Crystal	Space group	Functional	Result
Rh7Lu4Ge6	No. 229	r2SCAN meta-GGA	volume of the unit cell (Z = 2) 563.0 Å³; volume per atom 16.56 Å³
AgCuY2	No. 38	PET-OMat-S (machine-learned potential)	volume of the unit cell 186.3 Å³; number of atoms in the cell 8
AlInAgLiO4	No. 11	r2SCAN meta-GGA	volume of the unit cell (16 atoms) 178.7 Å³; volume per atom 11.17 Å³
La3NiPd2	P21/m	r2SCAN meta-GGA	volume of the unit cell (12 atoms) 296.2 Å³; volume per atom 24.68 Å³
ZnMnGe2O6	C2/c	r2SCAN+U	volume of the unit cell (40 atoms) 492.8 Å³
Mg3CaSe4	No. 221	WC	volume of the unit cell 174.0 Å³; number of atoms in the cell 8
Cd5SeTe4	No. 44	PET-OMat-S (machine-learned potential)	volume of the unit cell 699.7 Å³; number of formula units Z 2
In6P4SbAs	No. 21	HSE06 hybrid DFT	volume of the unit cell (Z = 2) 661.6 Å³
Hg2MgSSe2	No. 36	DFT (PBEsol)	volume of the unit cell 638.7 Å³; number of formula units Z 4
SnMn4Sb3	No. 187	r2SCAN meta-GGA	volume of the unit cell 171.4 Å³; number of formula units Z 1
Hg2STe	No. 123	DFT (PBE)	volume of the unit cell (4 atoms) 102.2 Å³
HgCdS2	No. 156	DFT-LDA	volume of the unit cell (8 atoms) 195.0 Å³